crystal & symmetry & case & theory & E$_f$ [eV atom⁻¹] & experimental value \\
\hline
KSr2InBr6 & R3 & - & MACE-MPA-0 (machine-learned potential) & -1.9 & - \\
Ba$_3$Hf$_2$TaNbO$_{12}$ & Cmme & - & HSE06 & -3.2 & - \\
NaMgCuSe$_2$ & P2/c & - & r2SCAN+SOC & -1.0 & - \\
Re3S5Se & P3m1 & - & HSE06+D3(BJ) & -0.4 & - \\
Ba$_4$MgZn$_3$Ge$_4$ & Imm2 & - & PBEsol & -0.5 & - \\
Mn$_2$ZrWO$_8$ & Cmmm & - & r2SCAN+U & -2.5 & - \\
InSb & I4/m & - & r2SCAN & 0.0 & InSb (cubic, F-43m): formation enthalpy -30.5 kJ/mol (298 K) \\
Zr4NiSb & P4/mcc & no spin & r2SCAN & -0.4 & - \\